According to r²SCAN+rVV10, CrSbS3 (No. 148) has a total spin moment per formula unit of 0.00 μB.

According to SCAN, Heusler ZnCo2Ge (remark: other calculations of this phase find no net moment) has a total spin moment per formula unit of 1.05 μB.

At the r²SCAN level, Nb20WO53 (P4/m) shows a total spin moment per formula unit of 0.00 μB.

At the r²SCAN+rVV10 level, CdBiAs (No. 1) shows a total spin moment per formula unit of 0.00 μB.

According to WC, Li2CrSe2 (No. 115) (remark: another spin order may be lower) has a total spin moment per formula unit of 4.0 μB.

According to r²SCAN+D3(BJ)-ATM, C10H8Cl2CuI2N2 (No. 2) (remark: other calculations of this phase find no net moment) has a total spin moment per formula unit of 1.0 μB.

According to r²SCAN, BaMnO2 (No. 63) has a total spin moment per formula unit of 0.00 μB.

According to r²SCAN, CoNiZnGe (No. 216) has a total spin moment per formula unit of 1.43 μB.

At the optB88-vdW level, CrSbI (No. 187) (remark: another spin order may be lower) shows a total spin moment per formula unit of 3.14 μB.

At the r²SCAN+rVV10 level, Na4MgWO6 (C2/m) shows a total spin moment per formula unit of 0.00 μB.

According to rVV10, PtZrVTe6 (Cm) (remark: another spin order may be lower) has a total spin moment per formula unit of 1.41 μB.

According to optB88-vdW, WReS4 (No. 187) has a total spin moment per formula unit of 0.44 μB.